{"formula": "Ir2SiO6", "sg": "P63/mcm", "xc": "DFT-r2SCAN", "cell volume (Z = 2) [Å³]": 234.9}
{"formula": "PbIn4S7", "sg": "Pmn21", "xc": "r2SCAN+rVV10", "cell volume (24 atoms) [Å³]": 650.4}
{"formula": "Rb4KH5", "sg": "R-3m", "xc": "DFT-r2SCAN", "cell volume (hexagonal axes) [Å³]": 784.3, "number of formula units Z": 3, "volume per atom [Å³]": 26.14}
{"formula": "orthorhombic Ga2Se3", "xc": "DFT-PBEsol", "cell volume [Å³]": 244.3, "number of atoms in the cell": 10}